BiCaCsBr<sub>6</sub> (P-31c)
functional: WC
remark: doubtful: it includes the strain energy of another functional's geometry
energy per atom referenced to the P312 atomic arrangement: -0.137 meV per atom